Crystal  Space group  Method  Result
tetragonal silver tetraiodomercurate(II) (Ag$_2$HgI$_4$)  No. 111  r²SCAN+rVV10  d$_{NN}$(Ag–I) 2.82 Å; d$_{NN}$(Hg–I) 2.83 Å
tetragonal B$_2$FeRu$_5$Ta$_2$  No. 127  r²SCAN  d$_{NN}$(Ru–B) 2.16 Å; d$_{NN}$(Fe–Ru) 2.56 Å; d$_{NN}$(Ta–B) 2.58 Å
rhombohedral Al$_2$S$_6$Zn$_3$  No. 146  r²SCAN  d$_{NN}$(Zn–S) 2.25 Å; d$_{NN}$(Al–S) 2.26 Å
Sc3CS2  Immm  r²SCAN  d$_{NN}$(Sc–C) 2.31 Å; d$_{NN}$(Sc–S) 2.55 Å
monoclinic AuBS$_2$  No. 15  r²SCAN+rVV10  d$_{NN}$(B–S) 1.92 Å; d$_{NN}$(Au–S) 2.32 Å
tetragonal yttrium pyrogermanate (Y$_2$Ge$_2$O$_7$)  No. 96  r²SCAN  d$_{NN}$(Ge–O) 1.74 Å; d$_{NN}$(Y–O) 2.22 Å
Y2S3  R-3c  r²SCAN+rVV10  d$_{NN}$(Y–S) 2.70 Å
monoclinic AgGaSc  No. 12  r²SCAN  closest Ga–Ga contact distance 2.48 Å; d$_{NN}$(Ag–Ga) 2.54 Å; d$_{NN}$(Sc–Ga) 3.00 Å
orthorhombic CuF$_6$PbRb  No. 74  r²SCAN  d$_{NN}$(Cu–F) 1.88 Å; d$_{NN}$(Pb–F) 2.39 Å; d$_{NN}$(Rb–F) 2.82 Å
triclinic manganese tribromide (MnBr$_3$)  No. 2  r²SCAN+U+rVV10  d$_{NN}$(Mn–Br) 2.44 Å
monoclinic GaNi$_8$Sb$_2$  No. 12  r²SCAN  closest Ni–Ni contact distance 2.41 Å; d$_{NN}$(Ni–Ga) 2.44 Å; d$_{NN}$(Ni–Sb) 2.46 Å
CaY3Se4  Cmmm  r²SCAN  d$_{NN}$(Y–Se) 2.89 Å; d$_{NN}$(Ca–Se) 2.90 Å
Ca3Co4Ga4  I-43m  r²SCAN  d$_{NN}$(Co–Ga) 2.35 Å; d$_{NN}$(Ca–Ga) 3.04 Å
rhombohedral AlRhSc$_4$Zn$_2$  No. 166  r²SCAN  d$_{NN}$(Sc–Rh) 2.73 Å; d$_{NN}$(Sc–Zn) 2.80 Å; d$_{NN}$(Sc–Al) 2.92 Å
rhombohedral Mg$_2$Pd$_3$Zr$_2$  No. 160  r²SCAN  d$_{NN}$(Zr–Pd) 2.75 Å; d$_{NN}$(Mg–Pd) 2.76 Å
BaAg4In2  I4/mcm  r²SCAN  closest Ag–Ag contact distance 2.80 Å; d$_{NN}$(Ag–In) 2.87 Å; d$_{NN}$(Ba–Ag) 3.47 Å
cubic FeHf  No. 221  r²SCAN  d$_{NN}$(Hf–Fe) 2.71 Å
monoclinic C$_7$H$_6$Cl$_4$N$_2$O$_2$  No. 9  r²SCAN+rVV10  d$_{NN}$(H–N) 1.02 Å; d$_{NN}$(C–H) 1.08 Å; d$_{NN}$(C–O) 1.23 Å; d$_{NN}$(C–N) 1.33 Å; closest C–C contact distance 1.37 Å; d$_{NN}$(C–Cl) 1.72 Å
orthorhombic Ni$_2$PtTi  No. 63  r²SCAN  d$_{NN}$(Ti–Ni) 2.53 Å; d$_{NN}$(Ni–Pt) 2.56 Å
Er2CuS2O14Te2  P-1  r²SCAN  d$_{NN}$(S–O) 1.46 Å; d$_{NN}$(Te–O) 1.88 Å; d$_{NN}$(Cu–O) 1.94 Å; d$_{NN}$(Er–O) 2.24 Å
monoclinic AsCu$_2$O$_7$V  No. 8  r²SCAN+U  d$_{NN}$(V–O) 1.65 Å; d$_{NN}$(As–O) 1.68 Å; d$_{NN}$(Cu–O) 1.86 Å
orthorhombic FePd$_2$Pt$_3$  No. 65  r²SCAN  d$_{NN}$(Fe–Pt) 2.65 Å; d$_{NN}$(Pd–Pt) 2.69 Å; closest Pd–Pd contact distance 2.73 Å
monoclinic Na$_2$NpSc$_2$Se$_6$  No. 12  r²SCAN+rVV10  d$_{NN}$(Sc–Se) 2.72 Å; d$_{NN}$(Np–Se) 2.81 Å; d$_{NN}$(Na–Se) 2.95 Å
Ta3WIr4  Pmmm  r²SCAN  d$_{NN}$(Ta–Ir) 2.72 Å; d$_{NN}$(Ta–W) 2.77 Å; d$_{NN}$(W–Ir) 2.78 Å